Computed values

* YCu3O3 in Pnna: r2SCAN cell volume (Z = 8) 753.2 Å³